When monoclinic Rb3GaO3 in C2/m is calculated with r2SCAN meta-GGA, the volume is 20.0 A^3/atom.